crystal  symmetry  theory  result
AgPb2Sn2  Ccc2, orthorhombic  DFT (r2SCAN)  unit-cell volume 551.5 Å³; number of formula units Z 4; volume per atom 27.57 Å³
TiSn15Te16  Im-3m, cubic  r2SCAN+rVV10  volume of the conventional unit cell 2004 Å³; number of formula units Z 2
WMoCuAl5  P4/mmm  DFT-PBE  cell volume 118.2 Å³; number of formula units Z 1
Zr2CuZn3  P6/mmm, hexagonal  DFT (r2SCAN)  unit cell volume 200.0 Å³; number of atoms in the cell 12
ordered YAgTe0.5Se1.5  Cm, monoclinic  DFT-PBEsol  unit cell volume (16 atoms) 393.7 Å³
MnRhF6  P-1, triclinic  r2SCAN+U  unit-cell volume (8 atoms) 95.84 Å³
WNi4Pt  F-43m  DFT (r2SCAN)  unit cell volume 283.4 Å³; number of formula units Z 4; volume per atom 11.81 Å³
InZnAlO4  R3m, rhombohedral  DFT-PBEsol  volume of the unit cell (hexagonal axes, 21 atoms) 247.9 Å³
1T-LiTiS2  P-3m1  DFT-PBE  unit cell volume (Z = 1) 64.33 Å³
RbClO4  P42/nmc  DFT (r2SCAN)  conventional cell volume (12 atoms) 209.9 Å³
Ca2TiSnO6  P2_1/c, monoclinic  r2SCANh  unit-cell volume 233.0 Å³; number of atoms in the cell 20
Ru2RhNi2Co5  R-3m  DFT-PBEsol  unit cell volume (hexagonal axes) 345.6 Å³; number of formula units Z 3